| crystal | symmetry | method | remark | magnetic moment [μB per formula unit] |
|---|---|---|---|---|
| AgNiAlF6 | #150 | DFT (r2SCAN) | another spin order may be lower | 2.00 |
| Fe2Al2Ge | #139 | DFT (r2SCAN) | - | 0.00 |
| Sc2IrO5 | #8 | hybrid DFT (HSE06) | - | 0.00 |
| Tl2PbNpF8 | #119 | DFT (r2SCAN) | - | 3.0 |